Simulation summary

HSE06 gives Tl2CoF6 (C2/m) a size of the largest magnetic moment inside any cobalt atomic sphere of 3.13 μ_B, a size of the largest magnetic moment inside any thallium atomic sphere of 0.17 μ_B and a size of the largest magnetic moment inside any fluorine atomic sphere of 0.14 μ_B.